compound & space group & system & functional & remark & result & observed \\
\hline
BaMgAg2As2O8 & P-3 & - & SevenNet-0 (machine-learned potential) & - & volume per atom 14.3 Å^3/atom & - \\
inverse spinel Zn$_{2}$SnO$_{4}$ & Imma & Zn-site Li (Li$_\text{Zn}$), site 4c at 0.25 0.25 0.25 & r²SCAN with HSE06 band edges & further charges may be stable & number of singly occupied orbitals in the 0 charge state 1; number of singly occupied orbitals in the -1 charge state 0.00 & - \\
Ti$_{4}$Nb$_{4}$Zn & I4/mmm & - & r2SCAN & - & formation energy from the elements -0.03 eV per atom & - \\
Zr$_{3}$Pt$_{2}$AuZn$_{3}$ & P$\bar{6}$2m & - & r2SCAN & - & average volume of zirconium atoms by Bader partitioning 13.8 Å3; average volume of platinum atoms by Bader partitioning 24.8 Å3; average volume of gold atoms by Bader partitioning 23.3 Å3; average volume of zinc atoms by Bader partitioning 14.7 Å3 & - \\
Na2WO4 & Fd-3m & - & r2SCAN & - & cell length a 9.074 Å & a = 9.108 Å (spinel) \\
MgRhTeO$_{6}$ & P$\bar{3}$1c & - & r2SCAN & - & V$_{zz}$(Mg) -0.06 ×10²¹ V/m²; (V$_{xx}$ − V$_{yy}$)/V$_{zz}$ at the Mg site 0.03; unsigned quadrupole coupling constant (QCC) of Mg 0.311 MHz; highest NQR transition frequency for Mg 0.093 MHz; V$_{zz}$(Rh) 8.16 ×10²¹ V/m²; (V$_{xx}$ − V$_{yy}$)/V$_{zz}$ at the Rh site 0.00 & - \\
CePtH5 & Imm2 & - & r2SCAN & - & separation of the two highest valence bands in the VBM spin channel 0.42 eV & - \\
BaAg$_{3}$ & Pnma & - & r2SCAN & - & partial DOS of Ba 5d states at E$_{F}$ per eV and Ba atom 0.55; partial DOS of Ag 4d states at E$_{F}$ per eV and Ag atom 0.028 & - \\
MgTiRuRh & F$\bar{4}$3m & - & r2SCAN & - & ε$_{1}$ at 633 nm 5.9; ε″(633 nm) 17 & - \\
Sr$_{2}$P$_{2}$O$_{7}$ & C2/m & - & r2SCAN & - & ΔE$_{hull}$ 70 meV per atom; E$_{coh}$ per atom 5.70 eV per atom; density 3.58 g/cm³ & Sr2P2O7 (α, Pna21): density = 3.65 g/cm³ (X-ray) \\
Nb$_{3}$Cr$_{2}$Ru & P4/mmm & - & r2SCAN & - & density 8.85 g/cm³ & - \\
RbS$_{3}$ & P$\bar{1}$ & - & r²SCAN+rVV10 & - & formation energy from the elements -0.61 eV per atom & - \\
La2V3Si4 & P21/c & - & r2SCAN & - & minimum vanadium–silicon bond distance d$_{min}$ 2.52 Å; minimum lanthanum–silicon bond distance d$_{min}$ 2.95 Å & - \\
B2 RhAl & - & - & optB88-vdW & - & DOS within ~0.2 eV of E$_{F}$ 0.304 states/eV per atom; average Fermi velocity 4.635 10⁵ m/s & - \\
Mg$_{2}$InBi & P4/mmm & - & r²SCAN+rVV10 & - & ε$_{2}$^inter(0.5 eV) 80; ε$_{2}$^inter(0.75 eV) 91; ε$_{2}$^inter(1 eV) 36; ε$_{2}$^inter(1.25 eV) 18; ε$_{2}$^inter(1.5 eV) 13; ε$_{2}$^inter(2 eV) 22 & - \\
TiNb$_{2}$C$_{2}$ & Immm & - & BEEF-vdW & - & volume per atom 12.9 Å^3/atom & - \\